We ran PET-MAD-S 1.6 (machine-learned potential) on trigonal K2LaAgI6 (potassium lanthanum silver iodide) (P-3m1, trigonal) and found that its unit cell volume (Z = 1) is 438.1 Å³ and its volume per atom is 43.81 Å³.
When rhombohedral CaGdO2 (calcium gadolinium oxide) (R-3m, rhombohedral) is calculated with r²SCAN, the unit cell volume (hexagonal axes) is 169.1 Å³, the number of formula units Z is 3 and the volume per atom is 14.09 Å³.
When monoclinic SmSBr (P21/c, monoclinic) is calculated with r²SCAN+rVV10, the unit cell volume (Z = 4) is 323.6 Å³ and the volume per atom is 26.97 Å³.
When orthorhombic SnGeSeTe (Pmc21, orthorhombic) is calculated with rev-vdW-DF2, the unit cell volume is 222.1 Å³, the number of formula units Z is 2 and the volume per atom is 27.76 Å³.
We ran r²SCAN+D3(BJ) on rhombohedral CdCaAsCl (R-3m, rhombohedral) and found that its unit cell volume (hexagonal axes, 24 atoms) is 588.9 Å³.
When tetragonal Ga3AsSb2 (I-4m2, tetragonal) is calculated with PBEsol, the unit cell volume (Z = 2) is 318.6 Å³.
When monoclinic ordered Sc0.5In0.5N (C2/m, monoclinic) is calculated with PBE, the unit cell volume is 196.0 Å³, the number of atoms in the cell is 16 and the volume per atom is 12.25 Å³.
We ran SevenNet-0 (machine-learned potential) on tetragonal Mn2NiIn3 intermetallic (P4/mmm, tetragonal) and found that its unit cell volume (Z = 1) is 103.6 Å³.
When orthorhombic Ta4TiC5 (tantalum titanium carbide) (Immm, orthorhombic) is calculated with PET-OMat-S (machine-learned potential), the unit cell volume (20 atoms) is 221.0 Å³.
We ran PBEsol on perovskite magnesium metagermanate (Pnma, orthorhombic) and found that its unit cell volume (Z = 4) is 185.1 Å³.
We ran SCAN+rVV10 on Zr3Ru (Immm) and found that its unit cell volume (8 atoms) is 158.6 Å³.
When orthorhombic Al2Ga2As3Sb (Pmm2, orthorhombic) is calculated with PBEsol, the unit cell volume (8 atoms) is 194.0 Å³.
We ran r²SCAN on orthorhombic NbPtZn intermetallic (Immm, orthorhombic) and found that its unit cell volume (12 atoms) is 183.4 Å³.
We ran MACE-MPA-0 (machine-learned potential) on orthorhombic Cr3B4 (chromium boride) (Immm, orthorhombic) and found that its unit cell volume is 110.9 Å³ and its number of formula units Z is 2.
When cubic Ti7GaN2 (titanium gallium nitride) (Fm-3m, cubic) is calculated with r²SCAN, the unit cell volume is 562.5 Å³, the number of atoms in the cell is 40 and the volume per atom is 14.06 Å³.
When rhombohedral bismuth(III) selenide (R-3m, rhombohedral) is calculated with PBE+D3(BJ), the unit cell volume (hexagonal axes, 15 atoms) is 421.7 Å³ and the volume per atom is 28.11 Å³.
We ran PBEsol on monoclinic Na6ZnGe2 (sodium zinc germanide) (C2/m, monoclinic) and found that its unit cell volume is 443.9 Å³ and its number of atoms in the cell is 18.
We ran r²SCAN on monoclinic AgMo2O6 (silver molybdenum oxide) (Pm, monoclinic) and found that its unit cell volume (9 atoms) is 124.1 Å³ and its volume per atom is 13.79 Å³.
We ran rev-vdW-DF2 on orthorhombic AcTe3 (actinium telluride) (Cmcm, orthorhombic) and found that its unit cell volume (16 atoms) is 545.8 Å³ and its volume per atom is 34.11 Å³.
When orthorhombic ZrMoP2 (zirconium molybdenum phosphide) (Imm2, orthorhombic) is calculated with PBE+rVV10L, the unit cell volume is 130.5 Å³, the number of formula units Z is 2 and the volume per atom is 16.32 Å³.
We ran PBEsol on orthorhombic Ge2CN4 (Aea2, orthorhombic) and found that its unit cell volume is 415.0 Å³ and its number of atoms in the cell is 28.
When rhombohedral TaTiSi2 (tantalum titanium silicide) (R-3m, rhombohedral) is calculated with PBEsol, the unit cell volume (hexagonal axes, Z = 3) is 195.7 Å³.
We ran PBEsol on trigonal MoCrGaC (molybdenum chromium gallium carbide) (P-3m1, trigonal) and found that its unit cell volume is 94.96 Å³ and its number of atoms in the cell is 8.
When hexagonal AgAu4Al intermetallic (P-6m2, hexagonal) is calculated with PET-OMat-S (machine-learned potential), the unit cell volume is 105.5 Å³ and the number of atoms in the cell is 6.
When tetragonal MgCd3S4 (magnesium cadmium sulfide) (I-42m, tetragonal) is calculated with r²SCAN+rVV10+SOC, the unit cell volume is 389.4 Å³ and the number of formula units Z is 2.
We ran PBE on cubic K2NaAlH6 (potassium sodium aluminum hydride) (Fm-3m, cubic) and found that its unit cell volume (Z = 4) is 536.8 Å³ and its volume per atom is 13.42 Å³.
We ran r²SCAN on orthorhombic Ti4Mn2Ge5 (titanium manganese germanide) (Ibam, orthorhombic) and found that its unit cell volume (Z = 4) is 664.8 Å³ and its volume per atom is 15.11 Å³.
When orthorhombic VCsO2S (Pbcm, orthorhombic) is calculated with PBE, the unit cell volume (Z = 4) is 585.6 Å³ and the volume per atom is 29.28 Å³.
When tetragonal RuAl2 intermetallic (I4/mmm, tetragonal) is calculated with revPBE, the unit cell volume (6 atoms) is 85.41 Å³ and the volume per atom is 14.23 Å³.
We ran r²SCAN on rhombohedral Y4Ti3SnO14 (yttrium titanium tin oxide) (R-3m, rhombohedral) and found that its unit cell volume (hexagonal axes, 66 atoms) is 789.4 Å³ and its volume per atom is 11.96 Å³.
When monoclinic Pb2Cd2As3N (C2, monoclinic) is calculated with r²SCAN+rVV10, the unit cell volume is 409.9 Å³ and the number of atoms in the cell is 16.
When SrPb2S3 (P-3m1) is calculated with r²SCAN, the unit cell volume is 162.5 Å³, the number of atoms in the cell is 6 and the volume per atom is 27.09 Å³.